First-principles data

Crystal, Space group, Theory, Result
GaPt6Ta, Cmmm, MACE-MPA-0 (machine-learned potential), volume of the conventional unit cell 747.4 Å³; number of formula units Z 6
Au5AgSi, P4/mmm, r²SCAN, volume of the conventional unit cell (7 atoms) 123.0 Å³; volume per atom 17.57 Å³
Cu3Mo2O12W2Y, C2/m, HSE06, volume of the conventional unit cell 441.8 Å³; number of atoms in the cell 40; volume per atom 11.05 Å³
La2Rh2SiGeN2, Imma, r²SCAN, volume of the conventional unit cell 539.8 Å³; number of formula units Z 4; volume per atom 16.87 Å³
Ba3Pt2AuAs3, R32, OFR2, "volume of the conventional unit cell (hexagonal axes, Z = 3) 698.0 Å³"
As3Au3CuNb, P3, r2SCAN+rVV10, volume of the conventional unit cell 440.6 Å³; number of atoms in the cell 24
GaAlAsSb, Pm, PBE, volume of the conventional unit cell 214.2 Å³; number of atoms in the cell 8; volume per atom 26.77 Å³
CaCo2O6Pr, R32, r²SCAN, "volume of the conventional unit cell (hexagonal axes, 30 atoms) 324.3 Å³"
Ir5Rh, Amm2, PET-OMat-S (machine-learned potential), volume of the conventional unit cell 173.7 Å³; number of formula units Z 2
GaNPSc, I-4m2, PBE, volume of the conventional unit cell (16 atoms) 238.4 Å³; volume per atom 14.90 Å³
CrRuSb6, C2/m, r2SCAN+rVV10, volume of the conventional unit cell (32 atoms) 830.4 Å³
Ba2H4Pd, I4/mmm, PBEsol, volume of the conventional unit cell (14 atoms) 235.5 Å³
Kr, P63/mmc, r2SCAN+rVV10, volume of the conventional unit cell (2 atoms) 85.19 Å³
CdPbSiTe4, R3m, SevenNet-l3i5 (machine-learned potential), "volume of the conventional unit cell (hexagonal axes, 21 atoms) 640.6 Å³"
Cu, Fm-3m, PBEsol, volume of the conventional unit cell 45.79 Å³; number of atoms in the cell 4
GeSiO4, P-421m, PBEsol, volume of the conventional unit cell 103.4 Å³; number of atoms in the cell 12